[PBEsol] Au1 Li1 Ni6 Pt4 [I4/mmm]: bulk modulus = 205 GPa